Computed values

When Mg2Ge2As3P in C2 is calculated with r²SCAN, the frequency of the most intense IR-active phonon is 363 cm-1, the IIR of the strongest band is 389 km/mol, the total intensity of the IR-active modes is 2236 km/mol and the highest polar LO phonon frequency is 381 cm-1.